With HSE06 hybrid DFT, we obtain for Zr₄SnGe (space group Imma) a unit-cell volume of 514.8 Å³ and a number of formula units Z of 4. With vdW-DF3-opt1, we obtain for SrTiPt₂In (space group I-4m2) a unit-cell volume of 213.1 Å³ and a number of atoms in the cell of 10. Calculations on YIrAl4Si2 (space group P4/mmm) with DFT (PBEsol) yield a unit-cell volume of 139.9 Å³, a number of formula units Z of 1 and a volume per atom of 17.49 Å³. With rVV10, we obtain for TaPdTe₂ (space group P2₁/c) a unit-cell volume of 404.5 Å³, a number of atoms in the cell of 16 and a volume per atom of 25.28 Å³. With PET-OMat-S (machine-learned potential), we obtain for In2Ga2Al2P3Sb2As (space group P1) a unit-cell volume of 311.9 Å³, a number of atoms in the cell of 12 and a volume per atom of 25.99 Å³. With DFT (PBE), we obtain for CaBeF₄ (space group I-42m) a unit-cell volume of 146.3 Å³, a number of formula units Z of 2 and a volume per atom of 12.19 Å³. Calculations on GaAl3As3Bi (space group R3m) with GFN1-xTB (tight binding) yield a unit-cell volume (hexagonal axes) of 617.4 Å³ and a number of atoms in the cell of 24. With PET-MAD-S 1.6+D3(BJ) (machine-learned potential), we obtain for CsNa₂CuTe₂ (space group P4mm) a unit-cell volume (6 atoms) of 213.2 Å³.